Calculated properties

At the GAM level, Ru2CuAl4 [R-3m] shows a volume of the unit cell (hexagonal axes) of 292.1 Å³ and a number of formula units Z of 3.
At the DFT (LDA) level, Li9Si2Ge [Immm] shows a volume of the unit cell of 331.6 Å³ and a number of formula units Z of 2.
At the PBE+U level, EuPt2Ge2 [P21/c] shows a volume of the unit cell of 400.0 Å³, a number of atoms in the cell of 20 and a volume per atom of 20.00 Å³.
At the DFT-r2SCAN level, PdAl [P213] shows a volume of the unit cell of 115.1 Å³ and a number of atoms in the cell of 8.